r2SCAN predicts that Ba7CaIr2O12 in R32, #155 has a basal-plane hole effective mass of 3.8 mₑ and a hole effective mass along the c axis of 2.1 mₑ. r2SCAN gives TiNi5P in P4/mmm, #123 an elastic stiffness C11 of 292 GPa, an elastic stiffness C12 of 172 GPa, an elastic stiffness C13 of 160 GPa, an elastic stiffness C33 of 293 GPa, an elastic stiffness C44 of 86.7 GPa and an elastic stiffness C66 of 102 GPa.